DFT results

crystal & symmetry & system & functional & result \\
\hline
Rb2Li2Cd2SeS3 & No. 5 & - & DFT-PBEsol & mean atomic volume 24 Å3/atom \\
AgAl3As2Se2 & Fmm2 & - & DFT-r2SCAN & modulus of rigidity 30 GPa; E 78.4 GPa \\
interstitial Cl at the In0.5Al0.5P/In0.5Ga0.5P(001) interface & - & 1.55×10¹⁴ per cm² & DFT-HSE06 & relative energy of an interstitial in the bulk of In0.5Ga0.5P (main interface site as zero) 0.18 eV; energy difference, interfacial interstitial minus principal interface site 0.00 eV; relative energy of an interstitial in the bulk of In0.5Al0.5P (main interface site as zero) 0.04 eV \\
C9H8N2 & No. 7 & - & DFT-HSE06 & calculated direct band gap 4.04 eV; calculated Eg (with SOC) 4.04 eV \\